Simulation summary

* Ta5Mn2 [C2/m]: r2SCAN+rVV10 cell volume V 220.4 Å³, number of formula units Z 2
* Zr3O5Cl2 [C2/m]: DFT (r2SCAN) cell volume V 599.2 Å³, number of atoms in the cell 40
* V3Al [P4/mmm]: r2SCAN+SOC cell volume V (Z = 1) 54.99 Å³
* CsSrSb [P4/nmm]: DFT-PBE cell volume V 293.7 Å³, number of formula units Z 2
* As2O3 [Pna21]: DFT (r2SCAN) cell volume V 332.6 Å³, number of formula units Z 4, volume per atom 16.63 Å³
* Sr2RuSnO6 [C2/m]: DFT (LDA) cell volume V (Z = 2) 249.1 Å³, volume per atom 12.45 Å³
* CdAgPt2In2 [P-4m2]: r2SCAN+SOC cell volume V (Z = 1) 127.6 Å³
* LiCo6Ge4P2 [P6/mmm]: DFT-PBE cell volume V 162.8 Å³, number of atoms in the cell 13
* Zn8Se4Te3S [R3m]: hybrid DFT (HSE06) cell volume V (hexagonal axes, 48 atoms) 1193 Å³, volume per atom 24.85 Å³
* SrTa2P2O11 [Cm]: DFT (r2SCAN) cell volume V (Z = 2) 442.7 Å³, volume per atom 13.84 Å³
* Hf3ZrIr4Ni4 [Cm]: DFT (r2SCAN) cell volume V 375.7 Å³, number of formula units Z 2
* Ti4InAlN2 [P-3m1]: DFT (r2SCAN) cell volume V 218.9 Å³, number of formula units Z 2